Simulation summary

r2SCAN and HSE06 run on PtVO4 in I41md (remark: signs depend on the cell's orientation) finished: d15 = 0.9 pC/N, d31 = -1.4 pC/N, d33 = 2.2 pC/N
DFT-r2SCAN run on KYSiS4 in P21 (remark: signs depend on the cell's orientation) finished: d34 = -7.4 pC/N, d36 = 1.7 pC/N